Compound  Space group  Functional  Result
intermetallic MoNi<sub>7</sub>  P-6m2, no. 187  HSE12s  cell volume V (Z = 1) 87.04 Å³
ordered PbSe<sub>0.25</sub>S<sub>0.75</sub>  Pm-3m, no. 221  GGA-PBEsol  volume of the unit cell 211.3 Å³; number of atoms in the cell 8
NbSnS<sub>3</sub>Se  P3m1, no. 156  PBE+D3(BJ)  unit-cell volume (6 atoms) 128.0 Å³; volume per atom 21.33 Å³
intermetallic La<sub>2</sub>Pd<sub>3</sub>PtSn<sub>4</sub>  P-4m2, no. 115  r²SCAN  unit cell volume 227.6 Å³; number of atoms in the cell 10